Computed values

Task: estimate the DFT-r2SCAN result for Y₂PSe (No. 166).
Answer: electron phonon coupling lambda 0.28, three lowest branches share of lambda 23 %, superconducting temperature 0.00 K, superconducting temperature anisotropic 0.00 K, Sommerfeld coefficient with phonon enhancement 4.1 mJ/(K² mol of formula units) and states of both spins at Fermi level 0.34 per eV per atom

Task: estimate the DFT-r2SCAN result for D022 TaNi3 (I4/mmm).
Answer: electron phonon coupling lambda 0.16, three lowest branches share of lambda 37 %, superconducting temperature 0.00 K, superconducting temperature anisotropic 0.00 K, Sommerfeld coefficient with phonon enhancement 4.0 mJ/(K² mol of formula units) and states of both spins at Fermi level 0.37 per eV per atom

Task: estimate the PBEsol + spin-orbit coupling result for Nb₂AuSn (No. 139).
Answer: electron phonon coupling lambda 0.25, three lowest branches share of lambda 31 %, superconducting temperature 0.00 K, superconducting temperature anisotropic 0.00 K, Sommerfeld coefficient with phonon enhancement 4.2 mJ/(K² mol of formula units) and states of both spins at Fermi level 0.36 per eV per atom

Q: What does PBEsol + spin-orbit coupling give for CaAu₄Cd₂ (No. 139)?
A: The electron phonon coupling lambda is 0.29, the three lowest branches share of lambda is 27 %, the superconducting temperature is 0.00 K, the superconducting temperature anisotropic is 0.00 K, the Sommerfeld coefficient with phonon enhancement is 6.6 mJ/(K² mol of formula units) and the states of both spins at Fermi level is 0.31 per eV per atom.

Q: What does PBEsol + spin-orbit coupling give for Hf₄AlAs (No. 97)?
A: The electron phonon coupling lambda is 0.22, the three lowest branches share of lambda is 23 %, the superconducting temperature is 0.00 K, the superconducting temperature anisotropic is 0.00 K, the Sommerfeld coefficient with phonon enhancement is 5.8 mJ/(K² mol of formula units) and the states of both spins at Fermi level is 0.34 per eV per atom.

Task: estimate the DFT-r2SCAN result for Sc₂BC₂ (No. 139).
Answer: electron phonon coupling lambda 0.31, three lowest branches share of lambda 21 %, superconducting temperature 0.00 K, superconducting temperature anisotropic 0.00 K, Sommerfeld coefficient with phonon enhancement 5.2 mJ/(K² mol of formula units) and states of both spins at Fermi level 0.34 per eV per atom

Q: What does DFT-r2SCAN give for V2CAs (P63/mmc)?
A: The electron phonon coupling lambda is 0.48, the three lowest branches share of lambda is 10 %, the superconducting temperature is 1.9 K, the superconducting temperature anisotropic is 2.3 K, the superconducting temperature by McMillan's formula is 2.1 K and the superconducting temperature by Allen and Dynes formula is 2.2 K.

Task: estimate the DFT-r2SCAN result for TiNb₄Mn₅ (No. 123).
Answer: electron phonon coupling lambda 0.14, three lowest branches share of lambda 15 %, superconducting temperature 0.00 K, superconducting temperature anisotropic 0.00 K, Sommerfeld coefficient with phonon enhancement 8.8 mJ/(K² mol of formula units) and states of both spins at Fermi level 0.33 per eV per atom

Q: What does PBEsol + spin-orbit coupling give for titanium tin carbide MAX phase (No. 194)?
A: The electron phonon coupling lambda is 0.24, the three lowest branches share of lambda is 14 %, the superconducting temperature is 0.00 K, the superconducting temperature anisotropic is 0.00 K, the Sommerfeld coefficient with phonon enhancement is 5.1 mJ/(K² mol of formula units) and the states of both spins at Fermi level is 0.43 per eV per atom.

Q: What does DFT-r2SCAN give for Hf₃Cu₄Si₂ (No. 189)?
A: The electron phonon coupling lambda is 0.27, the three lowest branches share of lambda is 20 %, the superconducting temperature is 0.00 K, the superconducting temperature anisotropic is 0.00 K, the Sommerfeld coefficient with phonon enhancement is 10 mJ/(K² mol of formula units) and the states of both spins at Fermi level is 0.37 per eV per atom.

Q: What does DFT-PBEsol give for MnFeCo₂ (No. 123)?
A: The electron phonon coupling lambda (carriers by spin, minority) is 0.11 and the transport electron phonon coupling (carriers by spin, minority) is 0.12.

Task: estimate the DFT-r2SCAN result for hafnium tin carbide MAX phase.
Answer: electron phonon coupling lambda 0.41, three lowest branches share of lambda 20 %, superconducting temperature 0.42 K, superconducting temperature anisotropic 0.69 K, superconducting temperature by McMillan's formula 0.48 K and superconducting temperature by Allen and Dynes formula 0.49 K

Q: What does DFT-r2SCAN give for YCuSb2 (P4/nmm)?
A: The electron phonon coupling lambda is 0.43, the three lowest branches share of lambda is 31 %, the superconducting temperature is 0.28 K, the superconducting temperature anisotropic is 0.46 K, the superconducting temperature by McMillan's formula is 0.35 K and the superconducting temperature by Allen and Dynes formula is 0.35 K.

Task: estimate the PBEsol + spin-orbit coupling result for Ti₃SnC₂ MAX phase.
Answer: electron phonon coupling lambda 0.21, three lowest branches share of lambda 9 %, superconducting temperature 0.00 K, superconducting temperature anisotropic 0.00 K, Sommerfeld coefficient with phonon enhancement 5.9 mJ/(K² mol of formula units) and states of both spins at Fermi level 0.35 per eV per atom